1. In3AlPAs3 (Cm): r2SCAN average distance between In and its 6 nearest neighbours 2.811 Å, average distance between Al and its 6 nearest neighbours 2.657 Å